Crystal, Symmetry, Method, Result
PNSe, P32, SevenNet-l3i5 (machine-learned potential), unit-cell volume (Z = 3) 172.3 Å³
RbPbF₃, "Pnma, no. 62", DFT-PBE, unit-cell volume (20 atoms) 436.2 Å³; volume per atom 21.81 Å³
Ba₂Mg₂SiGe, "Pmc2₁, no. 26", DFT-PBEsol, unit-cell volume 326.4 Å³; number of formula units Z 2
CdHg₂S₃, "Cmc2₁, no. 36", MACE-MPA-0+D3(BJ) (machine-learned potential), unit-cell volume 619.9 Å³; number of atoms in the cell 24; volume per atom 25.83 Å³
LaCeIr₂Ga₆, "Amm2, no. 38", DFT-r2SCAN, unit-cell volume 388.8 Å³; number of atoms in the cell 20
SnGe₂Pb₂, "Imm2, no. 44", r2SCAN+SOC, unit-cell volume 650.0 Å³; number of formula units Z 4
BiPSeTe2, R3m, PET-OMat-S+D3(BJ) (machine-learned potential), "unit-cell volume (hexagonal axes, Z = 3) 408.5 Å³"
CrH₂F₂, "C2/m, no. 12", r2SCAN+U+rVV10, unit-cell volume (10 atoms) 119.4 Å³; volume per atom 11.94 Å³
TiCrC₂, "R3̄m, no. 166", DFT-PBEsol, "unit-cell volume (hexagonal axes, 12 atoms) 107.3 Å³"
PdAuIn4, P4/mmm, DFT-HSE06, unit-cell volume 136.5 Å³; number of formula units Z 1
Ag6AuGe, Amm2, DFT-r2SCAN, unit-cell volume 277.1 Å³; number of atoms in the cell 16; volume per atom 17.32 Å³
BaBi₂O₆, "P3̄1m, no. 162", DFT-r2SCAN, unit-cell volume 157.3 Å³; number of formula units Z 1; volume per atom 17.48 Å³
Ti₄AlSnC₂, "P6̄m2, no. 187", DFT (LDA), unit-cell volume (Z = 1) 110.5 Å³; volume per atom 13.81 Å³
AgP2VSe6, C2, rev-vdW-DF2, unit-cell volume (20 atoms) 464.6 Å³; volume per atom 23.23 Å³
GeSi₃, "Cm, no. 8", DFT-r2SCAN, unit-cell volume 331.6 Å³; number of formula units Z 4
Cs₂SeBr₆, "Fm3̄m, no. 225", DFT-PBEsol, unit-cell volume (36 atoms) 1217 Å³; volume per atom 33.80 Å³
TaVCN, "R3m, no. 160", DFT-PBE, unit-cell volume (hexagonal axes) 120.3 Å³; number of formula units Z 3; volume per atom 10.02 Å³
Cs₄ZnSb₂, "R3̄m, no. 166", DFT-HSE06, "unit-cell volume (hexagonal axes, 21 atoms) 1136 Å³; volume per atom 54.10 Å³"
CsRb₂PtGe₄, "Pmmn, no. 59", r2SCAN+rVV10, unit-cell volume (16 atoms) 517.1 Å³; volume per atom 32.32 Å³
In₄Ga₃P₆As, "Cm, no. 8", PET-OMat-S (machine-learned potential), unit-cell volume 681.9 Å³; number of formula units Z 2; volume per atom 24.35 Å³
ScZr3, P63/mmc, DFT-r2SCAN, unit-cell volume 188.5 Å³; number of atoms in the cell 8; volume per atom 23.56 Å³
Sc3B5As8, Pm, DFT-PBE, unit-cell volume 284.8 Å³; number of formula units Z 1
TiCoRuAl, "F4̄3m, no. 216", DFT-PBEsol, unit-cell volume 204.6 Å³; number of formula units Z 4
Y₂PdGe, "Amm2, no. 38", SCAN, unit-cell volume (Z = 2) 180.6 Å³; volume per atom 22.58 Å³
rock-salt SrS, Fm-3m, DFT-PBE, unit-cell volume (Z = 4) 221.6 Å³
RuIrGa₂, "P4/mmm, no. 123", DFT-r2SCAN, unit-cell volume (Z = 1) 54.44 Å³
Ba₂Ta₂O₇, "Imma, no. 74", SevenNet-l3i5 (machine-learned potential), unit-cell volume (44 atoms) 674.2 Å³; volume per atom 15.32 Å³
HfTiN2, Cm, DFT-r2SCAN, unit-cell volume 255.2 Å³; number of formula units Z 6; volume per atom 10.63 Å³
PbSnS₂, "Pmn2₁, no. 31", HSE06+D3, unit-cell volume 192.0 Å³; number of atoms in the cell 8
Hf₂ZrTiO₈, "Pmm2, no. 25", DFT-PBEsol, unit-cell volume 128.4 Å³; number of atoms in the cell 12
CaMo₆Te₆, "P6̄, no. 174", r2SCAN+rVV10, unit-cell volume (Z = 1) 329.4 Å³
CaCd₄O₅, "P6̄m2, no. 187", DFT-r2SCAN, unit-cell volume 309.8 Å³; number of atoms in the cell 20